First-principles data

AsS5F (P1)
functional: r2SCAN+rVV10 shifted to the HSE06 gap
refractive index at long wavelengths: 2.35
electronic permittivity: 5.51
refractive index at 589 nm: 2.54
birefringence at long wavelengths: 0.391
birefringence at 589 nm: 0.488
onset of direct absorption at 1 per μm: 2.50 eV

MgSbO2Br (P2_1/m)
functional: r2SCAN+rVV10 shifted to the HSE06 gap
refractive index at long wavelengths: 2.10
electronic permittivity: 4.43
refractive index at 589 nm: 2.18
birefringence at long wavelengths: 0.142
birefringence at 589 nm: 0.169
Abbe number: 21

C6H10N4O6 (C2/c)
functional: r2SCAN+rVV10 shifted to the HSE06 gap
refractive index at long wavelengths: 1.68
electronic permittivity: 2.81
refractive index at 589 nm: 1.71
birefringence at long wavelengths: 0.327
birefringence at 589 nm: 0.356
Abbe number: 31

francium tungsten fluoride Fr2WF6 (I4/mmm)
functional: r2SCAN+U shifted to the HSE06 gap
refractive index at long wavelengths: 1.56
electronic permittivity: 2.44
refractive index at 589 nm: 1.58
birefringence at long wavelengths: 0.013
birefringence at 589 nm: 0.015
onset of direct absorption at 1 per μm: 6.54 eV

CO2 (P42/mnm)
functional: r2SCAN+rVV10 shifted to the HSE06 gap
refractive index at long wavelengths: 1.51
electronic permittivity: 2.29
refractive index at 589 nm: 1.52
birefringence at long wavelengths: 0.251
birefringence at 589 nm: 0.260
Abbe number: 68
measured: CO2 (solid, Pa-3): refractive index 1.41 (at 589 nm)

sodium bismuth uranium sulfide Na2Bi2US6 (C2/m)
functional: r2SCAN+rVV10 shifted to the HSE06 gap
refractive index at long wavelengths: 2.48
electronic permittivity: 6.17
refractive index at 589 nm: 2.62
birefringence at long wavelengths: 0.283
birefringence at 589 nm: 0.344
onset of direct absorption at 1 per μm: 2.66 eV

Zn2SnSiN4 (I-4)
functional: r2SCAN shifted to the HSE06 gap
refractive index at long wavelengths: 2.27
electronic permittivity: 5.17
refractive index at 589 nm: 2.37
birefringence at long wavelengths: 0.006
birefringence at 589 nm: 0.005
Abbe number: 15

iron indium vanadium fluoride FeInVF6 (C2)
functional: r2SCAN+U shifted to the HSE06 gap
refractive index at long wavelengths: 1.63
electronic permittivity: 2.67
refractive index at 589 nm: 1.67
birefringence at long wavelengths: 0.038
birefringence at 589 nm: 0.052
onset of direct absorption at 1 per μm: 2.85 eV